{"formula": "antiperovskite AuCa3N", "case": "+2.4% [001] uniaxial strain, lateral dimensions fixed", "xc": "DFT (PBEsol)", "lowest Γ-point phonon frequency excluding acoustic modes (imaginary reported as negative) [cm^-1]": 62.79}
{"formula": "triclinic C6H4F8N2O6", "sg": "P-1", "case": "uniaxially strained by -1% along [100]", "xc": "rVV10", "remark": "doubtful", "effective mass of electrons [m0]": 7.49}
{"formula": "rhombohedral BaGa2O7B2", "sg": "R32", "xc": "DFT (r2SCAN)", "remark": "has imaginary modes", "high-frequency relative permittivity": 2.56, "refractive index n": 1.60, "birefringence Δn": 0.038, "below-gap reflectance": 0.053, "optical polarizability [Å³ per formula unit]": 15.4, "highest LO frequency of the IR-active modes [cm^-1]": 1372}
{"formula": "trigonal InLaCN2O2", "sg": "P3m1", "xc": "vdW-DF3-opt1", "lowest Γ-point phonon frequency excluding acoustic modes (imaginary reported as negative) [cm^-1]": 82.28}
{"formula": "tetragonal Ca4AsPO", "sg": "I4mm", "xc": "r²SCAN + SOC", "Seebeck coefficient along a at zero doping and T = 900 K [μV/K]": -494, "intrinsic c-axis thermopower at 900 K [μV/K]": 55}
{"formula": "rhombohedral In2PtGeO6", "sg": "R3", "xc": "r²SCAN+D3(BJ)", "volume [A^3/atom]": 11.8}
{"formula": "monoclinic ULa2Sr3As6", "sg": "C2/m", "xc": "r²SCAN+rVV10", "electron effective mass along [010] [m0]": 21, "m_e* (16° from [100]) [m0]": 22, "m_e* (16° from c*) [m0]": 28}
{"formula": "tetragonal Fe2Ca3O5Br2", "sg": "I4/mmm", "case": "(001) plane strained biaxially by -4.5%, remaining dimensions unchanged", "xc": "r²SCAN+D3(BJ)", "mean NN distance [angstrom]": 2.190, "shortest O–neighbor distance in the first coordination shell [angstrom]": 1.856, "longest center-to-vertex distance in the O coordination polyhedron [angstrom]": 1.922}
{"formula": "monoclinic P4S6 (tetraphosphorus hexasulfide)", "sg": "P2_1/m", "xc": "r²SCAN+rVV10", "P 3p PDOS per atom integrated over occupied states": 3.0, "S 3p PDOS per atom integrated over occupied states": 4.4, "occupied S 3p band centre relative to the VBM [eV]": -2.74}
{"formula": "orthorhombic ZnPt5Sc2", "sg": "Pbam", "xc": "DFT (r2SCAN)", "zz component of the Sc electric-field-gradient tensor in its principal axis system [×10²¹ V/m²]": -0.84, "scandium electric field gradient (EFG) asymmetry parameter": 0.08, "Sc quadrupolar coupling magnitude [MHz]": 4.48, "highest Sc NQR frequency [MHz]": 0.959, "zz component of the Zn electric-field-gradient tensor in its principal axis system [×10²¹ V/m²]": 2.58, "zinc electric field gradient (EFG) asymmetry parameter": 0.06}
{"formula": "Ti6CoBi2", "sg": "P-62m", "xc": "DFT (r2SCAN)", "abs(m_spin) on Co (SOC) [Bohr magnetons]": 0.66}
{"formula": "rhombohedral ScY3O6", "sg": "R-3", "case": "point defect N_O, 18f site at (0.03, 0.21, 0.4)", "xc": "r²SCAN with HSE06 band edges", "no. of unpaired electrons for defect charge +3": 0.00, "no. of unpaired electrons for defect charge +2": 1, "no. of unpaired electrons for defect charge +1": 0.00, "no. of unpaired electrons for defect charge 0": 1, "no. of unpaired electrons for defect charge -1": 0.00}